Calculated properties

r2SCAN+rVV10 run on InLiGeTe4 [I-4] finished: calculated density = 5.18 g cm⁻³, formation energy with respect to competing phases = 10 meV atom⁻¹, atomisation energy per atom = 3.06 eV/atom
r²SCAN run on ordered Na0.25Li0.75F [R-3m] finished: calculated density = 2.78 g cm⁻³, formation energy with respect to competing phases = 32 meV atom⁻¹, atomisation energy per atom = 4.25 eV/atom
r²SCAN run on Ni3ScB [Pm-3m] finished: calculated density = 6.59 g cm⁻³, formation energy with respect to competing phases = 114 meV atom⁻¹, atomisation energy per atom = 5.24 eV/atom, density of states at the Fermi energy = 0.73 per eV per atom
r²SCAN run on YCoC [P42/mmc], no spin finished: calculated density = 5.91 g cm⁻³, atomisation energy per atom = 5.80 eV/atom, density of states at the Fermi energy = 0.68 per eV per atom
r²SCAN run on PtBa7Na [I4mm] finished: calculated density = 3.78 g cm⁻³, atomisation energy per atom = 2.57 eV/atom
r²SCAN run on SiO2 [I-42d] finished: calculated density = 2.23 g cm⁻³, formation energy with respect to competing phases = 6 meV atom⁻¹, atomisation energy per atom = 6.47 eV/atom [observed: SiO2 (phase not stated): cohesive energy = 1864.9 kJ/mol (standard enthalpy of atomization); SiO2 (α tridymite, C2/c): density = 2270 kg/m³]
vdW-DF3-opt2 run on InSe [C2/m] finished: calculated density = 5.54 g cm⁻³, formation energy with respect to competing phases = 19 meV atom⁻¹ [observed: InSe (rhombohedral, R3m): density = 5.59 g/cm³]
r2SCAN+rVV10 run on NaCl-type BiLa finished: calculated density = 7.94 g cm⁻³, formation energy with respect to competing phases = -253 meV atom⁻¹, atomisation energy per atom = 4.69 eV/atom, density of states at the Fermi energy = 0.08 per eV per atom
GGA-PBE run on FeTa2O6 [Immm] finished: calculated density = 7.66 g cm⁻³, formation energy with respect to competing phases = 82 meV atom⁻¹, atomisation energy per atom = 6.81 eV/atom [observed: FeTa2O6 (tapiolite, P42/mnm): density = 7.9 g/cm³]
r²SCAN run on L10 PdFe finished: calculated density = 9.84 g cm⁻³, formation energy with respect to competing phases = 3 meV atom⁻¹, atomisation energy per atom = 4.50 eV/atom, density of states at the Fermi energy = 0.61 per eV per atom
r2SCAN+rVV10 run on CuLuTe2 [P2_1/m] finished: calculated density = 7.76 g cm⁻³, formation energy with respect to competing phases = 44 meV atom⁻¹, atomisation energy per atom = 4.38 eV/atom
rev-vdW-DF2 run on Rb2K2H4O [Fmm2] finished: calculated density = 2.27 g cm⁻³, formation energy with respect to competing phases = 24 meV atom⁻¹
r2SCAN+rVV10 run on ordered In0.5Al0.5S [I4/mcm] finished: calculated density = 3.83 g cm⁻³, atomisation energy per atom = 4.15 eV/atom, density of states at the Fermi energy = 0.014 per eV per atom
GGA-PBEsol run on ordered PbTe0.75Se0.25 [Pm-3m] finished: calculated density = 8.344 g cm⁻³, mean nearest-neighbour distance = 3.178 Å, lattice constant a = 6.357 Å, Se–neighbour distance averaged over the 6 closest atoms = 3.178 Å, Te–neighbour distance averaged over the 6 closest atoms = 3.178 Å
r2SCAN+U run on Cs2Ni(PO4)(OH) [Cc] finished: calculated density = 4.13 g cm⁻³, formation energy with respect to competing phases = 53 meV atom⁻¹
r²SCAN run on Sn4TeSeS6 [C2], 1 + 1 superlattice finished: calculated density = 3.897 g cm⁻³, mean nearest-neighbour distance = 2.453 Å, lattice constant a = 11.60 Å, length of lattice vector b = 5.964 Å, unit-cell parameter c = 12.12 Å, conventional unit-cell parameter β = 117.4 deg